B2 cobalt monoaluminide; PET-OMat-S (machine-learned potential); unit-cell volume: 23.18 Å³; number of formula units Z: 1; volume per atom: 11.59 Å³